Q: What does DFT-r2SCAN give for Zr2Sc2N3 (space group C2/m, #12)?
A: The imaginary part of the dielectric constant due to interband transitions at 3 eV is 7.8 and the imaginary part of the dielectric constant due to interband transitions at 5 eV is 5.4.

Task: estimate the DFT-r2SCAN result for Rh5Eu2B4 (space group Fmmm, #69).
Answer: imaginary part of the dielectric constant due to interband transitions at 0.5 eV 39, imaginary part of the dielectric constant due to interband transitions at 0.75 eV 30, imaginary part of the dielectric constant due to interband transitions at 1 eV 26, imaginary part of the dielectric constant due to interband transitions at 1.25 eV 26, imaginary part of the dielectric constant due to interband transitions at 1.5 eV 28 and imaginary part of the dielectric constant due to interband transitions at 2 eV 20

Q: What does DFT-r2SCAN give for Ag5Ba (space group P6/mmm, #191)?
A: The imaginary part of the dielectric constant due to interband transitions at 0.5 eV is 60, the imaginary part of the dielectric constant due to interband transitions at 0.75 eV is 40, the imaginary part of the dielectric constant due to interband transitions at 1 eV is 21, the imaginary part of the dielectric constant due to interband transitions at 1.25 eV is 15, the imaginary part of the dielectric constant due to interband transitions at 1.5 eV is 13 and the imaginary part of the dielectric constant due to interband transitions at 2 eV is 7.4.

Q: What does DFT-r2SCAN give for CoZr2 (space group Immm, #71)?
A: The imaginary part of the dielectric constant due to interband transitions at 3 eV is 18 and the imaginary part of the dielectric constant due to interband transitions at 5 eV is 8.6.